Calculated properties

a-Sb21Se69S10 (at.%) was studied in r2SCAN+rVV10, where its ρ equals 4.621 g/cm³, its mean bond length ⟨d⟩ equals 2.509 Å and its energy of formation ΔEf equals -0.037 eV/atom.
Within r2SCAN+rVV10, CdSnAs (P63mc, no. 186) is found to have a mass density of 5.85 g/cm³, an E_hull (compound itself excluded from the hull) of 38 meV per atom, a crystal binding energy relative to isolated atoms of 2.70 eV/atom and a density of states at the Fermi level of 0.06 per eV per atom.
Cs2MgSnCl6 (Fm-3m, no. 225) was studied in DFT-r2SCAN, where its mass density equals 3.43 g/cm³, its E_hull (compound itself excluded from the hull) equals 26 meV per atom and its crystal binding energy relative to isolated atoms equals 3.36 eV/atom.
a-HfO2–SiO2–ZrO2–Al2O3 (50.5 mol% HfO2, 26.3 mol% SiO2, 17.9 mol% ZrO2, 5.3 mol% Al2O3) was studied in r2SCAN+rVV10 (remark: a learned potential made the glass), where its ρ equals 6.25 g/cm³.
Ca70Mg30 amorphous alloy was studied in DFT-r2SCAN (remark: a learned potential made the glass), where its ρ equals 1.59 g/cm³.
Experimentally, CrSb (P63/mmc) has a density of 7.11 g/cm³. Within revTPSS, NiAs-type CrSb is found to have a mass density of 7.23 g/cm³ and a density of states at the Fermi level of 0.33 per eV per atom.
In the lab, BaCO3 (Pnma) shows a density of 4.3 g/cm³ (288 K). BaCO3 (R-3c) was studied in DFT-r2SCAN, where its mass density equals 3.84 g/cm³, its E_hull (compound itself excluded from the hull) equals 75 meV per atom and its crystal binding energy relative to isolated atoms equals 6.01 eV/atom.
Cu50Nb12.5Ni12.5Ti12.5Zr12.5 amorphous alloy was studied in DFT-r2SCAN (remark: a learned potential made the glass), where its ρ equals 7.86 g/cm³.
Within DFT-r2SCAN, ordered TiCoCuIn0.5Al0.5 (P-4m2, no. 115) is found to have a mass density of 7.425 g/cm³, an average nearest-neighbor distance of 2.564 Å, an a of 4.216 Å, a lattice parameter c of 6.070 Å and a mean In-site bond distance (CN = 8) of 2.667 Å.
Sb4As3Te (Pm) was studied in r2SCAN+rVV10, where its mass density equals 6.40 g/cm³, its E_hull (compound itself excluded from the hull) equals 70 meV per atom, its crystal binding energy relative to isolated atoms equals 2.81 eV/atom and its density of states at the Fermi level equals 0.42 per eV per atom.
Within DFT-r2SCAN, Fe5Ni (P-3m1) is found to have a mass density of 8.08 g/cm³, an E_hull (compound itself excluded from the hull) of 8 meV per atom, a crystal binding energy relative to isolated atoms of 4.70 eV/atom and a density of states at the Fermi level of 0.41 per eV per atom.
Within DFT-r2SCAN, amorphous Ni48Co29B12Fe11 (remark: a learned potential made the glass) is found to have a ρ of 8.47 g/cm³.
Ca2Ag3GaGe4 (P-4m2, no. 115) was studied in DFT-r2SCAN, where its mass density equals 6.22 g/cm³.
Within DFT-r2SCAN, Sr2ZrPdO6 (P4/mmm) (P4/mmm order with 67% unlike pairs) is found to have a mass density of 5.883 g/cm³ and an average nearest-neighbor distance of 2.166 Å.
Within r2SCAN+rVV10, a-Si0.9Y0.1O0.55N0.93 (remark: a learned potential made the glass) is found to have a ρ of 3.04 g/cm³.
Within r2SCAN+rVV10, a-Si0.73Al0.27O0.87N0.66 (remark: a learned potential made the glass) is found to have a ρ of 2.874 g/cm³, a Young's modulus E of 168.263 GPa, a mean cation coordination number of 4.094, a mean bond length ⟨d⟩ of 1.733 Å and an energy of formation ΔEf of -2.122 eV/atom.
Within DFT-r2SCAN, RbScSiO4 (I-4) is found to have a mass density of 2.82 g/cm³, an E_hull (compound itself excluded from the hull) of 81 meV per atom and a crystal binding energy relative to isolated atoms of 6.03 eV/atom.
Ba2OTe (P4/nmm, no. 129) was studied in DFT-r2SCAN, where its mass density equals 4.68 g/cm³, its E_hull (compound itself excluded from the hull) equals 231 meV per atom and its crystal binding energy relative to isolated atoms equals 4.55 eV/atom.
ordered CdSn0.5Ge0.5As2 (I-4, no. 82) was studied in r2SCAN+rVV10, where its mass density equals 5.62 g/cm³, its E_hull (compound itself excluded from the hull) equals 3 meV per atom and its crystal binding energy relative to isolated atoms equals 2.96 eV/atom.
Experiment gives Pb2O3 (P21/c) a density of 10.05 g/cm³ (298 K). Within DFT-r2SCAN, Pb2O3 (P21/c) is found to have a mass density of 9.82 g/cm³, an E_hull (compound itself excluded from the hull) of 9 meV per atom and a crystal binding energy relative to isolated atoms of 3.93 eV/atom.
Within DFT-r2SCAN, La3AgIn2Se8 (I-42d, no. 122) is found to have a mass density of 5.81 g/cm³, an E_hull (compound itself excluded from the hull) of 46 meV per atom and a crystal binding energy relative to isolated atoms of 4.33 eV/atom.
CaNi4B (P6/mmm, no. 191) was studied in DFT-PBEsol, where its mass density equals 6.57 g/cm³, its E_hull (compound itself excluded from the hull) equals -7 meV per atom and its density of states at the Fermi level equals 0.50 per eV per atom.
ordered Hf0.5Ti1.5NbMo (R3m, no. 160) was studied in DFT-r2SCAN, where its mass density equals 8.39 g/cm³, its crystal binding energy relative to isolated atoms equals 5.60 eV/atom and its density of states at the Fermi level equals 1.175 per eV per atom.
Within DFT-r2SCAN, HfZr4C4 (C2/c, no. 15) is found to have a mass density of 7.55 g/cm³, an E_hull (compound itself excluded from the hull) of 0 meV per atom, a crystal binding energy relative to isolated atoms of 7.59 eV/atom and a density of states at the Fermi level of 0.27 per eV per atom.